{"compound": "cubic LaTiO3", "space_group": "Pm-3m", "method": "r2SCAN+U", "magnetisation [T]": 0.18, "lab value": "LaTiO3 (phase not stated): saturation moment per atom 0.0014 μB (polycrystal, 4.2 K, weak ferromagnet, approximate value)"}
{"compound": "F6KMn", "space_group": "P-1", "method": "r2SCAN+U", "magnetisation [T]": 0.22}
{"compound": "MoN8Na4Pu3", "space_group": "Cm", "method": "r2SCAN meta-GGA", "magnetisation [T]": 0.52}
{"compound": "AcNpN2F", "space_group": "P4/nmm", "method": "r2SCAN meta-GGA", "magnetisation [T]": 0.42, "spin polarisation at Fermi level [%]": 72}
{"compound": "Fe2Pd8Pt", "space_group": "Immm", "method": "r2SCAN meta-GGA", "magnetisation [T]": 0.68, "spin polarisation at Fermi level [%]": -44}
{"compound": "Cl4Cs2F2Np", "space_group": "I4/mmm", "method": "r2SCAN+U", "magnetisation [T]": 0.12}
{"compound": "CoCrFeO4", "space_group": "P4_122", "method": "r2SCAN+U", "magnetisation [T]": 0.31, "lab value": "CoCrFeO4 (spinel, Fd-3m): saturation moment per atom 0.143 μB"}
{"compound": "AgAlCr4Te8", "space_group": "F-43m", "method": "r2SCAN+rVV10", "magnetisation [T]": 0.37}
{"compound": "Br4FPu2", "space_group": "R-3m", "method": "r2SCAN+rVV10", "magnetisation [T]": 0.65, "spin polarisation at Fermi level [%]": 100}
{"compound": "TiVCrMn", "space_group": "P4mm", "method": "r2SCAN meta-GGA", "magnetisation [T]": 0.41, "spin polarisation at Fermi level [%]": -70}
{"compound": "Cr4Mo3W", "space_group": "Pmmm", "method": "r2SCAN meta-GGA", "magnetisation [T]": 0.083, "spin polarisation at Fermi level [%]": -9}
{"compound": "SiTe2Zr6", "space_group": "P-62m", "method": "r2SCAN meta-GGA", "magnetisation [T]": 0.067, "spin polarisation at Fermi level [%]": 26}